Calculated properties

[r²SCAN] Ru5ZrSc2Si2 in P4/mbm: unscreened plasma energy of free electrons = 3.55 eV, least unscreened plasma energy over polarisations = 3.19 eV, lowest plasmon = 20.16 eV, sunlight absorbed by an opaque piece = 50 %, daylight through a 10 nm film = 21 %, width of hyperbolic range = 0.00 eV
[HSE06 with spin–orbit coupling] Ge3As2Te6 in R3m: undoped Seebeck coefficient with scattering by density of states (600 K) = 34 μV/K, undoped Seebeck coefficient with scattering by density of states (900 K) = 32 μV/K
[r²SCAN] CoCa2Ge2 in C2/m: states at the Fermi level per eV per atom of its element (Ca 3d) = 0.19, states at the Fermi level per eV per atom of its element (Co 3d) = 0.67, states at the Fermi level per eV per atom of its element (Ge 4s) = 0.017, states at the Fermi level per eV per atom of its element (Ge 4p) = 0.25
[r²SCAN] Zn3RuY2 in R-3m: elastic constant (C11) = 150 GPa, elastic constant (C12) = 77.0 GPa, elastic constant (C13) = 69.3 GPa, elastic constant (C33) = 184 GPa, elastic constant (C44) = 66.1 GPa, elastic constant (C14) = 11.8 GPa
[r2SCAN+rVV10] Ibam SiSe2(110) on R3m InGaZnO4(11-20): work of separation = 0.328 J/m², shortest distance across = 2.83 Å, interface dipole = -0.500 eV
[mTASK] Co3Ir3Mo2 in Pm, +1.5% uniaxial strain along [100] (remark: doubtful): net moment = 0.46 μB/atom
[r2SCAN with spin–orbit coupling] Na2CaVCl6 in R3: spin magnetisation = 0.14 T
[PBEsol, with HSE06's band energies] 2H-tungsten disulfide, carriers: both: momentum relaxation time of holes = 250 fs, size of the Seebeck coefficient with 10¹⁸ holes per cm³, by that model = 380 μV/K, acoustic phonons' share of the holes' resistance, to the nearest 5% = 65 %, holes' density-of-states mass on HSE06's bands = 0.62 mₑ, ambipolar mobility = 310 cm²/(V s)
[r2SCAN+D4+SOC] AuK2Br2Cl2 in Cmmm: volume = 30.9 Å³/atom
[r2SCAN+rVV10] SnBi2SrS6 in R3: hole mass (in the ab plane) = 0.80 m_e, hole mass (along c) = 0.64 m_e
[r2SCAN with spin–orbit coupling] wurtzite cadmium sulfide in P63mc, holes in the valence band: Seebeck coefficient at 900 K (doping 1e+18 per cm³) = 743 μV/K, Seebeck coefficient at 900 K (doping 1e+19 per cm³) = 545 μV/K, Seebeck coefficient at 900 K (doping 1e+20 per cm³) = 348 μV/K, Seebeck coefficient at 900 K (doping 1e+21 per cm³) = 164 μV/K
[r2SCAN+rVV10] AgBaBSe3 in C2/m: gap slope with pressure = -66.1 meV/GPa, calculated gap slope with log volume = 2.20 eV, calculated least direct gap slope with log volume = 1.90 eV, hydrostatic bulk modulus = 33.2 GPa
[r2SCAN+rVV10] Pm-3m ZrRh3(100) on P4/nmm SnO(001): shortest distance across = 2.78 Å, interface dipole = 0.72 eV
[r²SCAN] CdSiN2 in Pna21: refractive indices for light polarised (along a) = 2.242, refractive indices for light polarised (along b) = 2.326, refractive indices for light polarised (along c) = 2.308
[r²SCAN] PuPtGe in Imm2: energy of formation = -1.00 eV/atom
[DD-RSH-CAM] AgPbOBr in P4/nmm, at 3 GPa: calculated band gap = 2.13 eV